First-principles data

With r2SCAN meta-GGA, we obtain for orthorhombic Cu(AsF6)F (Imma) an average net Bader charge per Cu atom of 1.48 e, an average net Bader charge per As atom of 3.26 e and an average net Bader charge per F atom of -0.68 e.
Calculations on LaRh2GaSi (P4/nmm) with r2SCAN meta-GGA yield a La 5d PDOS at EF (states/eV/La atom) of 0.88, a La 4f PDOS at EF (states/eV/La atom) of 0.11, a Rh 4d PDOS at EF (states/eV/Rh atom) of 0.50, a Ga 4s PDOS at EF (states/eV/Ga atom) of 0.075, a Ga 4p PDOS at EF (states/eV/Ga atom) of 0.70 and a Si 3p PDOS at EF (states/eV/Si atom) of 0.36.
With r2SCAN meta-GGA, we obtain for rhombohedral YMg2Al9 (R-3m) an yttrium electric field gradient (Vzz) of 4.72 ×10²¹ V/m², an electric field gradient asymmetry η at the yttrium nucleus of 0.00, a magnesium electric field gradient (Vzz) of -0.07 ×10²¹ V/m², an electric field gradient asymmetry η at the magnesium nucleus of 0.00, an absolute value of eQV_zz/h at the magnesium nucleus of 0.339 MHz and a highest NQR transition frequency for Mg of 0.102 MHz.
Calculations on a Ga0.75In0.25N/AlN heterostructure grown on GaN(0001) with HSE06 + SOC yield an electron barrier from the first layer into the second layer of 2.02 eV, a theoretical energy gap of the first layer of 2.30 eV and a theoretical energy gap of the second layer of 5.08 eV.